crystal	symmetry	case	theory	remark	result
Cu$_4$BrCl$_5$	Pmmn	-	HSE	-	computed band gap 0.30 eV
Hf$_2$V$_4$Ga$_3$C$_3$	C2/c	-	r²SCAN	-	states at the Fermi level 0.46 per eV per atom
NbO2	P2/c	holes	r2SCAN + spin-orbit coupling	The undoped crystal's own electrons and holes change the coefficient by 10 μV/K or more up to 10²¹ per cm³ at 300 K, up to 10²¹ at 600 K and up to 10²¹ at 900 K, and the second set's often at heavier doping and lower temperature too. Those values, of which some even have their sign reversed, hang on the overlap, and on giving electrons and holes the same relaxation time. r2SCAN can close a real gap	Seebeck coefficient at 900 K (doping 1e+18 per cm³) -5 μV/K; Seebeck coefficient at 900 K (doping 1e+19 per cm³) -5 μV/K; Seebeck coefficient at 900 K (doping 1e+20 per cm³) -4 μV/K; Seebeck coefficient at 900 K (doping 1e+21 per cm³) 10 μV/K
perovskite CdTiO$_3$	Pnma	-0.8% uniaxial strain along [001]	GW (G0W0 from PBE)	-	onset of strong absorption (10 per μm) 4.038 eV; reflectance at 589 nm 17.58 %; refractive index at 589 nm 2.444; extinction coefficient at 589 nm 0.000; refractive index at 193 nm 1.791; extinction coefficient at 193 nm 1.103